{"formula": "manganese hexafluorotitanate (MnTiF6)", "sg": "Fm-3m, #225", "xc": "DD-RSH-CAM", "remark": "other calculations of this phase find no net moment", "magnetic moment [μB/formula unit]": 5.00}
{"formula": "BaLaScO4", "sg": "P21, #4", "xc": "r2SCAN meta-GGA", "total spin moment per formula unit [μB]": 0.00}
{"formula": "TiFe2In", "sg": "P4/mmm, #123", "xc": "DFT (PBEsol)", "magnetic moment per formula unit [μB]": 0.75}
{"formula": "Hf2Co6B", "sg": "Fm-3m, #225", "xc": "TPSS", "net magnetic moment [μB/formula unit]": 2.83}